Computed values

formula & symmetry & system & theory & remark & result \\
\hline
ZnCN2 & I-42d & at 600 K & r2SCAN & - & κ$_{L}$ along a 2.5 W/(m·K); lattice thermal conductivity κ$_{l}$ in the b direction 2.5 W/(m·K); κ$_{ph}$ ∥ c 3.5 W/(m·K) \\
SrGeVO$_{5}$ & C2/c & - & r2SCAN+U & - & closest Ge–O contact distance 1.76 Å; closest V–O contact distance 1.83 Å; closest Sr–O contact distance 2.51 Å \\
CaZrPt2Sn & I-4m2 & - & HSE06 & - & lowest zone-center optical phonon frequency (negative if imaginary) 79.59 cm⁻¹ \\
ZnAlON & Pca21 & - & r2SCANh & - & atomic volume 10.9 Å³ per atom \\
HfSi–Si (111) interface, with Pt segregated at the interface & - & - & r2SCAN with HSE06 band edges & this method failed its lab check & electron Schottky barrier 0.27 eV; hole Schottky barrier 0.85 eV \\
LaZnAl$_{11}$O$_{19}$ & P6$_{3}$mc & - & r2SCAN & - & wavenumber of the highest-lying longitudinal polar phonon 881 cm⁻¹ \\
lanthanum fluorocarbonate & P$\bar{6}$2m & - & r2SCAN & signs depend on the cell's orientation & r$_{11}$^ion -2.20 pm/V \\
Sr$_{2}$Au$_{3}$In & Fmmm & - & r2SCAN & - & unscreened Drude plasma frequency ħω_p 4.41 eV; smallest principal Drude plasma energy ħω_p 3.97 eV; ħω of the lowest plasmon 8.18 eV; localized surface plasmon resonance quality factor −ε$_{1}$/ε$_{2}$ at 633 nm 0.82; solar energy absorption of an opaque layer 36 %; daylight transmittance of a 10 nm film 43 % \\
Ba$_{2}$MgPt$_{2}$ & Immm & - & r2SCAN & - & DOS(E$_{F}$) (with SOC) 0.57 per eV per atom \\
In$_{2}$Al$_{2}$AsSb$_{3}$ & P$\bar{4}$m2 & neutral antisite arsenic on the antimony sublattice (AsSb) (next to 4 In), 32-atom cell, chemical potentials of the pure elements & HSE06 & doubtful: it includes the strain energy of another functional's geometry & defect formation energy -0.30 eV \\
Immm LiC(101) on I-42d CuGaS2(110), fit 3 & - & - & r2SCAN+rVV10 & - & separation work 0.706 J m-2; shortest nearest-neighbor distance across the interface 1.99 Å; interface dipole -1.97 eV \\
ordered Sn$_{0.125}$Si$_{0.375}$Ge$_{0.5}$ & P3m1 & at 1 GPa & HSE06 & - & lowest zone-center optical phonon frequency (negative if imaginary) 48.72 cm⁻¹ \\
B$_{2}$AsP & I$\bar{4}$2d & holes in the valence band & r2SCAN + SOC & - & thermoelectric power (TEP) at 900 K with doping of 1e+18 per cubic centimetre 643 μV/K; thermoelectric power (TEP) at 900 K with doping of 1e+19 per cubic centimetre 446 μV/K; thermoelectric power (TEP) at 900 K with doping of 1e+20 per cubic centimetre 255 μV/K; thermoelectric power (TEP) at 900 K with doping of 1e+21 per cubic centimetre 97 μV/K \\
Sn$_{6}$Te$_{3}$SeS$_{4}$ & P1 & - & PBEsol & - & computed band gap 0.00 eV \\
CsNdZnSe$_{3}$ & Cmcm & - & r2SCAN & 4f moments left out & magnetic moment 0.00 Bohr magnetons per atom \\
Pd$_{3}$Au$_{2}$Ga & Cmmm & - & r2SCAN & - & ⟨ε$_{2}$^inter⟩ (800–2500 nm) 39 \\
Ba4LaTa10O30 & Imm2 & - & r2SCAN & - & ΔE$_{f}$ -3.28 eV atom⁻¹ \\
Ca4MgRu & C2/c & - & r2SCAN & - & DOS at E$_{F}$ 0.69 per eV per atom \\
TaCoSe$_{5}$ & Cmcm & lattice fixed to that of TaCoTe$_{5}$ & HSE03 & - & magnetic moment 0.26 Bohr magnetons per atom \\
C8H12CuN4O6V2 & P21/c & - & r2SCAN+rVV10 & - & hull distance 178 meV atom⁻¹; cohesive energy 4.89 eV atom⁻¹; D$_{calc}$ 2.14 g/cm^3 \\
Pd$_{2}$AgAu$_{3}$In$_{3}$ & P$\bar{6}$2m & - & r2SCAN & - & computed band gap with SOC 0.00 eV \\
Hf$_{6}$IrTe$_{2}$ & P$\bar{6}$2m & - & r2SCAN & - & absorptive part of the interband relative permittivity at 0.5 eV 35; absorptive part of the interband relative permittivity at 0.75 eV 51; absorptive part of the interband relative permittivity at 1 eV 29; absorptive part of the interband relative permittivity at 1.25 eV 27; absorptive part of the interband relative permittivity at 1.5 eV 35; absorptive part of the interband relative permittivity at 2 eV 21 \\
CoIrPt$_{4}$ & C2/m & - & HSE06 & doubtful & formation energy referenced to the Immm phases of IrPt$_{2}$ and CoPt$_{2}$ -62.42 meV atom⁻¹ \\
BaGaO$_{8}$P$_{2}$ & C2/m & - & PBEsol & - & ΔE$_{f}$ -2.36 eV atom⁻¹ \\